Computed values

Q: What does DFT (r2SCAN) give for Ru3NiY2 (R-3m, no. 166)?
A: The energy above hull is 0.0 meV/atom, the cohesive energy is 5.64 eV/atom, the states at Fermi level is 0.49 per eV per atom, the unenhanced Sommerfeld coefficient is 6.96 mJ/(mol K²) and the density is 8.79 g/cm³.

Task: estimate the DFT (r2SCAN) result for ordered Hf0.5Zr0.5Sn2 (Amm2, no. 38).
Answer: energy above hull 37 meV/atom, cohesive energy 4.49 eV/atom, states at Fermi level 0.29 per eV per atom, unenhanced Sommerfeld coefficient 2.07 mJ/(mol K²), density 8.99 g/cm³ and formation energy with spin-orbit coupling -0.313 eV/atom

Q: What does DFT (r2SCAN) give for PdNi3TiZrHfAs4 (Pm, no. 6)?
A: The energy above hull is 36 meV/atom, the cohesive energy is 5.01 eV/atom, the states at Fermi level is 0.14 per eV per atom, the unenhanced Sommerfeld coefficient is 3.7 mJ/(mol K²), the density is 8.54 g/cm³ and the formation energy with spin-orbit coupling is -0.798 eV/atom.

Task: estimate the DFT (r2SCAN) result for Zr2Rh (Pnma).
Answer: energy above hull 0.0 meV/atom, cohesive energy 6.20 eV/atom, states at Fermi level 0.77 per eV per atom, unenhanced Sommerfeld coefficient 5.43 mJ/(mol K²) and density 7.79 g/cm³

Task: estimate the DFT (r2SCAN) result for Sn4Pd15Ti (P4/mmm, no. 123).
Answer: energy above hull 0.0 meV/atom, cohesive energy 4.50 eV/atom, states at Fermi level 0.20 per eV per atom, unenhanced Sommerfeld coefficient 9.4 mJ/(mol K²), density 11.16 g/cm³ and formation energy with spin-orbit coupling -0.529 eV/atom

Task: estimate the DFT (r2SCAN) result for Cu2AsS3 (Cc, no. 9).
Answer: energy above hull 90 meV/atom, cohesive energy 3.47 eV/atom, states at Fermi level 0.68 per eV per atom, unenhanced Sommerfeld coefficient 9.60 mJ/(mol K²) and density 4.41 g/cm³

Q: What does DFT (r2SCAN) give for La3Ni2Ga3 (P-62m)?
A: The energy above hull is 182 meV/atom, the cohesive energy is 4.15 eV/atom, the states at Fermi level is 0.77 per eV per atom, the unenhanced Sommerfeld coefficient is 14.56 mJ/(mol K²) and the density is 6.91 g/cm³.

Task: estimate the DFT (r2SCAN) result for GaNi2Si3 (C2221, no. 20).
Answer: energy above hull 59 meV/atom, cohesive energy 4.68 eV/atom, states at Fermi level 0.15 per eV per atom, unenhanced Sommerfeld coefficient 2.10 mJ/(mol K²) and density 5.78 g/cm³

Task: estimate the DFT (r2SCAN) result for Ba2PtAg3In4 (P-4m2).
Answer: energy above hull 56 meV/atom, cohesive energy 3.25 eV/atom, states at Fermi level 0.55 per eV per atom, unenhanced Sommerfeld coefficient 13.0 mJ/(mol K²), density 7.86 g/cm³ and formation energy with spin-orbit coupling -0.445 eV/atom

Task: estimate the DFT (r2SCAN) result for PtMg8 (I4/mmm, no. 139).
Answer: energy above hull 68 meV/atom, cohesive energy 2.36 eV/atom, states at Fermi level 0.32 per eV per atom, unenhanced Sommerfeld coefficient 6.84 mJ/(mol K²), density 3.55 g/cm³ and formation energy with spin-orbit coupling -0.199 eV/atom

Task: estimate the DFT (r2SCAN) result for AuMg3Sr (P21/m, no. 11).
Answer: energy above hull 63 meV/atom, cohesive energy 2.42 eV/atom, states at Fermi level 0.52 per eV per atom, unenhanced Sommerfeld coefficient 6.15 mJ/(mol K²), density 4.64 g/cm³ and formation energy with spin-orbit coupling -0.355 eV/atom

Task: estimate the DFT (r2SCAN) result for CuTaSi2 (P4/nmm, no. 129).
Answer: energy above hull 0.0 meV/atom, cohesive energy 5.66 eV/atom, states at Fermi level 0.16 per eV per atom, unenhanced Sommerfeld coefficient 1.56 mJ/(mol K²), density 9.00 g/cm³ and formation energy with spin-orbit coupling -0.356 eV/atom

Q: What does DFT (r2SCAN) give for Cu2CoSc8 (C2/m, no. 12)?
A: The energy above hull is 2 meV/atom, the cohesive energy is 4.23 eV/atom, the states at Fermi level is 0.53 per eV per atom, the unenhanced Sommerfeld coefficient is 13.8 mJ/(mol K²) and the density is 4.12 g/cm³.

Q: What does r2SCAN+rVV10 give for CrSnV3Te8 (R3m)?
A: The energy above hull is 47 meV/atom, the cohesive energy is 3.69 eV/atom, the states at Fermi level is 0.24 per eV per atom, the unenhanced Sommerfeld coefficient is 7.3 mJ/(mol K²), the density is 6.14 g/cm³ and the formation energy with spin-orbit coupling is -0.446 eV/atom.

Q: What does DFT (r2SCAN) give for AlTi2Te4 (C2/m)?
A: The energy above hull is 96 meV/atom, the cohesive energy is 3.81 eV/atom, the states at Fermi level is 0.43 per eV per atom, the unenhanced Sommerfeld coefficient is 7.07 mJ/(mol K²), the density is 5.90 g/cm³ and the formation energy with spin-orbit coupling is -0.656 eV/atom.

Q: What does r2SCAN+rVV10 give for MnNaCsSe3 (P21/m, no. 11)?
A: The energy above hull is 94 meV/atom, the cohesive energy is 3.24 eV/atom, the states at Fermi level is 0.30 per eV per atom, the unenhanced Sommerfeld coefficient is 4.20 mJ/(mol K²) and the density is 4.34 g/cm³.

Task: estimate the DFT (r2SCAN) result for AlV12Ge3 (Pmmm, no. 47).
Answer: energy above hull 26 meV/atom, cohesive energy 4.79 eV/atom, states at Fermi level 1.18 per eV per atom, unenhanced Sommerfeld coefficient 44.5 mJ/(mol K²) and density 6.59 g/cm³

Task: estimate the DFT (r2SCAN) result for Ti7VN8 (Fm-3m).
Answer: energy above hull 5 meV/atom, cohesive energy 6.60 eV/atom, states at Fermi level 0.36 per eV per atom, unenhanced Sommerfeld coefficient 13.6 mJ/(mol K²) and density 5.48 g/cm³

Q: What does DFT (r2SCAN) give for ScPdZnIn (F-43m)?
A: The energy above hull is 27 meV/atom, the cohesive energy is 3.62 eV/atom, the states at Fermi level is 0.40 per eV per atom, the unenhanced Sommerfeld coefficient is 3.76 mJ/(mol K²) and the density is 7.85 g/cm³.

Task: estimate the DFT (r2SCAN) result for LaPt4Ag (F-43m).
Answer: energy above hull 0.0 meV/atom, cohesive energy 5.71 eV/atom, states at Fermi level 0.87 per eV per atom, unenhanced Sommerfeld coefficient 12.36 mJ/(mol K²), density 15.32 g/cm³ and formation energy with spin-orbit coupling -0.764 eV/atom

Task: estimate the DFT (r2SCAN) result for AuCoSc4 (C2/c, no. 15).
Answer: energy above hull 50 meV/atom, cohesive energy 4.45 eV/atom, states at Fermi level 0.87 per eV per atom, unenhanced Sommerfeld coefficient 12.24 mJ/(mol K²), density 5.94 g/cm³ and formation energy with spin-orbit coupling -0.424 eV/atom

Q: What does DFT (r2SCAN) give for IrRhCaAs2 (I-4m2, no. 119)?
A: The energy above hull is 73 meV/atom, the cohesive energy is 4.82 eV/atom, the states at Fermi level is 0.38 per eV per atom, the unenhanced Sommerfeld coefficient is 4.45 mJ/(mol K²), the density is 8.57 g/cm³ and the formation energy with spin-orbit coupling is -0.731 eV/atom.

Task: estimate the DFT (r2SCAN) result for Pt7Mg4Ge6 (Im-3m, no. 229).
Answer: energy above hull 0.0 meV/atom, cohesive energy 4.78 eV/atom, states at Fermi level 0.24 per eV per atom, unenhanced Sommerfeld coefficient 9.7 mJ/(mol K²), density 11.39 g/cm³ and formation energy with spin-orbit coupling -0.649 eV/atom

Q: What does DFT (r2SCAN) give for Pd4Cu3SrO12 (Im-3, no. 204)?
A: The energy above hull is 7 meV/atom, the cohesive energy is 4.06 eV/atom, the states at Fermi level is 0.38 per eV per atom, the unenhanced Sommerfeld coefficient is 17.6 mJ/(mol K²) and the density is 7.05 g/cm³.